First-principles data

DFT-r2SCAN predicts that YRuRh2B (space group P4/mmm) has an ε2^inter(3 eV) of 20 and an ε2^inter(5 eV) of 12. DFT-HSE06 gives KLi2AgI4 (space group I-42m) a computed energy band gap of 4.20 eV. r2SCAN with HSE06 band edges predicts that an O interstitial (O_i) in LiZn(CO3)(OH) (space group Pmn21, No. 31) (in the growth that favours it most) has an E_form at the VBM (q = +1) of 1.58 eV, an E_form at the VBM (q = 0) of 2.83 eV, an E_form at the VBM (q = -1) of 5.55 eV and an E_form at the VBM (q = -2) of 8.79 eV. DFT-r2SCAN predicts that V3Rh2 (space group I4/mmm, No. 139) has an ε2^inter(0.5 eV) of 141, an ε2^inter(0.75 eV) of 76, an ε2^inter(1 eV) of 50, an ε2^inter(1.25 eV) of 33, an ε2^inter(1.5 eV) of 34 and an ε2^inter(2 eV) of 36. DFT-r2SCAN gives BaCu3O4 (space group Cmmm, No. 65) (at 600 K) a median mean free path of heat-carrying phonons of 3.6 nm, a median speed of heat-carrying phonons of 2.8 km s⁻¹ and a median τ of heat-carrying phonons of 1.5 ps. DFT-r2SCAN predicts that Ho2HfS5 (space group Pnma, No. 62) has a cv at 298 K of 0.273 J/g·K. DFT-r2SCAN predicts that luzonite Cu3AsS4 (+2% uniaxial strain along [100]) has a lowest zone-centre optic mode frequency (negative when imaginary) of 72.72 cm^-1. DFT-r2SCAN gives MgYAg2 (space group P4/mmm) a unit-cell parameter a of 3.476 Å, a c-axis lattice parameter of 6.984 Å, a density of 6.474 g/cm3 and a mean nearest-neighbour distance of 2.968 Å. r2SCAN+rVV10 predicts that C3H9AlCl3P (space group P21/m) has an aluminum electric field gradient (Vzz) of -0.37 ×10²¹ V/m², an EFG asymmetry (Al) of 0.11, an absolute value of eQV_zz/h at the aluminum nucleus of 1.33 MHz, a highest ν_NQR(Al) of 0.397 MHz, a phosphorus electric field gradient (Vzz) of -5.90 ×10²¹ V/m² and an EFG asymmetry (P) of 0.03. DFT-r2SCAN gives Rb2Mg3ScF12 (space group R-3m) a minimum magnesium–fluorine bond distance d_min of 1.95 Å, a minimum scandium–fluorine bond distance d_min of 2.01 Å and a minimum rubidium–fluorine bond distance d_min of 3.13 Å. vdW-DF-cx gives Ag3Ir2Co5 (space group P3m1, No. 156) a total magnetic moment per atom of 0.80 Bohr magnetons per atom. DFT-r2SCAN predicts that HfPt2Zn3 (space group P6/mmm, No. 191) has a bare plasma frequency ωpl of 4.96 eV, an rms band velocity at the Fermi level of 5.00 ×10⁵ m/s, a ρλ of 11.8 ×10⁻¹⁶ Ω m², a minimum plasma frequency of 3.71 eV, a plasma frequency along the direction where it is highest of 6.80 eV and a product of resistivity and electron mean free path along the most favourable axis of 7.33 ×10⁻¹⁶ Ω m². r2SCAN with HSE06 band edges predicts that a N-on-O substitution (NO) in moskvinite KNa2YSi6O15 (site 8h at 0 0.12 0.41) (remark: further charges may be stable) has an emission FWHM at 300 K for electron capture in charge state 0 of 0.87 eV. DFT-r2SCAN gives MgTa2Ir3Sb3 (space group Cc, No. 9) a formation energy of -0.66 eV atom⁻¹. r2SCAN+rVV10 gives RbICl4 (space group I4/mcm, No. 140) a cell volume per atom of 33.2 Å3/atom. DFT-r2SCAN predicts that Al12Hf35N25 (space group Amm2, No. 38) (remark: the magnetic order is undecided) has a total magnetic moment per atom of 0.02 Bohr magnetons per atom. rVV10 predicts that a 2D sheet of tantalum diselenide (space group R-3m, No. 166) (1 layer) has a cleaving energy of 0.45 J/m2. DFT-r2SCAN gives LaYIrGe2 (space group C2/m, No. 12) a lanthanum electric field gradient (Vzz) of -11.1 ×10²¹ V/m², an EFG asymmetry (La) of 0.26, an absolute value of eQV_zz/h at the lanthanum nucleus of 55.1 MHz, a highest ν_NQR(La) of 11.7 MHz, an yttrium electric field gradient (Vzz) of 3.73 ×10²¹ V/m² and an EFG asymmetry (Y) of 0.85. DFT-r2SCAN predicts that K2BaPbF6 (space group P21/c, No. 14) has a potassium electric field gradient (Vzz) of -1.98 ×10²¹ V/m², an EFG asymmetry (K) of 0.97, an absolute value of eQV_zz/h at the potassium nucleus of 2.88 MHz, a highest ν_NQR(K) of 1.65 MHz, a barium electric field gradient (Vzz) of 5.99 ×10²¹ V/m² and an EFG asymmetry (Ba) of 0.14. DFT-r2SCAN gives MgPdAg2 (space group P4/mmm, No. 123) a palladium 4d occupation number per atom of 9.6, a normalized first moment of the occupied Pd 4d projected density of states about EF of -2.82 eV, a silver 4d occupation number per atom of 9.9 and a normalized first moment of the occupied Ag 4d projected density of states about EF of -5.19 eV. r2SCAN+rVV10 gives CsPbInBr6 (space group P312, No. 149) a computed minimum direct band gap with spin-orbit coupling of 3.09 eV. DFT-r2SCAN gives Zr5Ge2Sb (space group I4/mcm, No. 140) a mean atoms-in-molecules (AIM) charge on Zr of 1.06 e, a mean atoms-in-molecules (AIM) charge on Ge of -1.70 e and a mean atoms-in-molecules (AIM) charge on Sb of -1.88 e. DFT-HSE06 gives Ce2TiPdAs2O2 (space group P-4m2, No. 115) a computed smallest direct gap of 0.64 eV. r2SCAN+U shifted to the HSE06 gap predicts that cobalt(III) fluoride (space group C2/c, No. 15) has a refractive index for 589 nm light polarised parallel to the a-axis of 1.69, an index of refraction at 589 nm for light polarized perpendicular to the ab-plane of 1.75 and a refractive index nb at 589 nm of 1.78. In the lab, CoF3 (R-3c) shows a refractive index of 1.703 (at 589 nm, in the basal plane). r2SCAN with spin-orbit coupling, self-consistent predicts that Zr2Fe3Os (space group P63/mmc, No. 194) has a MCA constant K from self-consistent r2SCAN calculations of 1.33 MJ/m³ and a self-consistent r2SCAN magnetic anisotropy energy per magnetic atom of 0.253 meV. DFT-r2SCAN predicts that CaHP (space group Pnma) (remark: doubtful) has a direction-averaged optical dielectric constant of 6.547 and a n∞ (orientational average) of 2.559. r2SCAN+U predicts that hafnium pyrovanadate (space group Pa-3, No. 205) has a formation energy of -2.82 eV atom⁻¹. r2SCAN+SOC gives FeNb2S4 (space group P-3m1, No. 164) a magnetocrystalline anisotropy energy per unit volume of 0.39 MJ/m³ and a magnetocrystalline anisotropy energy of 0.29 meV per magnetic atom. r2SCAN, at 300 K with vibrations predicts that Li3Ag2F4 (space group P-3m1, No. 164) has a r2SCAN volume at 300 K including vibrational effects of 10.62 Å3/atom. DFT-r2SCAN predicts that In3SeS3 (space group I-43m) has an indium 5s occupation number per atom of 1.1, a normalized first moment of the occupied In 5s projected density of states about EF of -6.15 eV, an indium 5p occupation number per atom of 1.5, a selenium 4p occupation number per atom of 4.4, a normalized first moment of the occupied Se 4p projected density of states about EF of -3.29 eV and a sulfur 3p occupation number per atom of 4.6. PET-OMat-S (machine-learned potential) predicts that PtNi8 (space group I4/mmm, No. 139) has a bulk modulus K of 206 GPa. DFT-r2SCAN gives TlRaIO6 (space group P312, No. 149) (at 600 K) a single-grain lattice thermal conductivity κl (a axis, 100 nm grain) of 1.0 W/m-K, a grain-interior phonon thermal conductivity parallel to b at 100 nm grain size of 1.0 W/m-K and a lattice thermal conductivity κL of an individual 100 nm crystallite along the c axis of 0.78 W/m-K.